crystal; symmetry; theory; average distance between Rb and its 9 nearest neighbours [Å]; average distance between K and its 9 nearest neighbours [Å]
monoclinic KRb3Na2Ir2Br12; Cm, monoclinic; GGA-PBEsol; 3.599; 3.547